First-principles data

[r²SCAN] Mg3Ni2Si in Fd-3m, no. 227: average Bader charge of Mg = 1.47 e, average Bader charge of Ni = -1.91 e, average Bader charge of Si = -0.58 e
[r²SCAN] WPd8 in I4/mmm: average Bader charge of W = 1.28 e, average Bader charge of Pd = -0.16 e
[r²SCAN] YZrAu4 in P4/mmm, no. 123: average Bader charge of Y = 1.80 e, average Bader charge of Zr = 1.83 e, average Bader charge of Au = -0.91 e
[r²SCAN] CaCd4 in Immm: average Bader charge of Ca = 1.36 e, average Bader charge of Cd = -0.34 e
[r²SCAN] YIr2Al10 in Cmcm, no. 63: average Bader charge of Y = 1.57 e, average Bader charge of Ir = -5.77 e, average Bader charge of Al = 1.00 e
[r²SCAN] YMnS3 in Pnma, no. 62: average Bader charge of Y = 2.05 e, average Bader charge of Mn = 1.33 e, average Bader charge of S = -1.13 e
[r²SCAN] Sr2YRh4Sb3 in P-4m2, no. 115: average Bader charge of Sr = 1.39 e, average Bader charge of Y = 1.55 e, average Bader charge of Rh = -0.91 e, average Bader charge of Sb = -0.22 e
[r²SCAN] Ni2AuAl2 in P4/mbm, no. 127: average Bader charge of Ni = -1.55 e, average Bader charge of Au = -0.72 e, average Bader charge of Al = 1.92 e
[r²SCAN] TiRu7O16 in Immm: average Bader charge of Ti = 2.35 e, average Bader charge of Ru = 1.90 e, average Bader charge of O = -0.98 e
[r2SCAN+rVV10] C18H54B2P2Si4 in P-1, no. 2: average Bader charge of Si = 2.90 e, average Bader charge of B = 1.72 e, average Bader charge of C = -0.89 e, average Bader charge of P = 1.67 e, average Bader charge of H = -0.04 e
[r²SCAN] La2InN3 in C2/c, no. 15: average Bader charge of La = 1.86 e, average Bader charge of In = 1.33 e, average Bader charge of N = -1.68 e
[r²SCAN] Cs(O2)4 in C2/m, no. 12: average Bader charge of Cs = 0.95 e, average Bader charge of O = -0.12 e
[r2SCAN+rVV10] Li2AgAsI6 in R3: average Bader charge of Li = 0.91 e, average Bader charge of Ag = 0.40 e, average Bader charge of As = 0.65 e, average Bader charge of I = -0.48 e
[r2SCAN+rVV10] B1 CsI: average Bader charge of Cs = 0.82 e, average Bader charge of I = -0.82 e
[r²SCAN] Sc4AlC2Bi in P-6m2, no. 187: average Bader charge of Sc = 1.63 e, average Bader charge of Al = -1.16 e, average Bader charge of C = -2.24 e, average Bader charge of Bi = -0.90 e
[r2SCAN+rVV10] Na3Tl3CaBr8 in R-3m, no. 166: average Bader charge of Na = 0.87 e, average Bader charge of Tl = 0.68 e, average Bader charge of Ca = 1.56 e, average Bader charge of Br = -0.78 e
[r²SCAN] Zn6InGa6 in Immm: average Bader charge of Zn = 0.02 e, average Bader charge of In = 0.34 e, average Bader charge of Ga = -0.08 e
[r2SCAN+U+rVV10] V3TeI4Cl3 in Cm, no. 8: average Bader charge of V = 1.44 e, average Bader charge of Te = -0.50 e, average Bader charge of I = -0.46 e, average Bader charge of Cl = -0.66 e
[r²SCAN] WNiP8 in P-31c: average Bader charge of W = 1.10 e, average Bader charge of Ni = 0.22 e, average Bader charge of P = -0.17 e
[r²SCAN] Na4ReN3 in Cc: average Bader charge of Na = 0.84 e, average Bader charge of Re = 1.28 e, average Bader charge of N = -1.54 e
[r²SCAN] FrH5I2O6F4 in P21/c: average Bader charge of Fr = 0.96 e, average Bader charge of H = 0.66 e, average Bader charge of I = 2.84 e, average Bader charge of O = -1.17 e, average Bader charge of F = -0.72 e
[r2SCAN+U+rVV10] TlNiBr3 in Pnma, no. 62: average Bader charge of Tl = 0.69 e, average Bader charge of Ni = 1.02 e, average Bader charge of Br = -0.57 e
[r²SCAN] Li3AgNp2S6 in C2/m, no. 12: average Bader charge of Li = 0.91 e, average Bader charge of Ag = 0.46 e, average Bader charge of Np = 2.02 e, average Bader charge of S = -1.20 e
[r²SCAN] V4WMo5 in P4/mmm, no. 123: average Bader charge of V = 0.66 e, average Bader charge of W = -0.13 e, average Bader charge of Mo = -0.50 e
[r²SCAN] CdZnSeS in R3m, no. 160: average Bader charge of Cd = 0.82 e, average Bader charge of Zn = 0.95 e, average Bader charge of Se = -0.82 e, average Bader charge of S = -0.95 e
[r²SCAN] RhPd3B2 in Pm, no. 6: average Bader charge of Rh = -0.19 e, average Bader charge of Pd = -0.08 e, average Bader charge of B = 0.22 e
[r²SCAN] K2Ga2As2O7 in P-3m1: average Bader charge of K = 0.87 e, average Bader charge of Ga = 1.97 e, average Bader charge of As = 1.74 e, average Bader charge of O = -1.31 e
[r²SCAN] Y2FeSn4 in Amm2, no. 38: average Bader charge of Y = 1.60 e, average Bader charge of Fe = -0.29 e, average Bader charge of Sn = -0.73 e
[r2SCAN+rVV10] C3H11IN2 in P2_1/c, no. 14: average Bader charge of C = 0.22 e, average Bader charge of H = 0.21 e, average Bader charge of N = -1.15 e, average Bader charge of I = -0.71 e
[r²SCAN] V3C2 in P2_1/m, no. 11: average Bader charge of V = 1.18 e, average Bader charge of C = -1.77 e
[r2SCAN+rVV10] C8H2Cu2O6 in R-3, no. 148: average Bader charge of Cu = 1.22 e, average Bader charge of H = 0.10 e, average Bader charge of C = 0.57 e, average Bader charge of O = -1.20 e
[r²SCAN] monoclinic 6H-perovskite Ba3CaIr2O9: average Bader charge of Ba = 1.62 e, average Bader charge of Ca = 1.56 e, average Bader charge of Ir = 1.93 e, average Bader charge of O = -1.14 e